DFT results

1. NiSb on InP(001): r2SCAN meta-GGA γ_int 0.865 J/m2
2. Cr3Si–Si(100) interface, with interfacial As: r2SCAN meta-GGA γ_int 1.75 J/m2
3. Ti3Ir on Si(001): r2SCAN meta-GGA γ_int 0.22 J/m2
4. LaSi2–3C-SiC(110) interface: r2SCAN meta-GGA γ_int 2.01 J/m2
5. Cr3Si on Si(001), with segregated Ag: r2SCAN meta-GGA γ_int 1.82 J/m2